{"compound": "Ba8V7O22", "space_group": "C2/m, No. 12", "method": "r2SCAN+U", "calculated band gap [eV]": 0.57}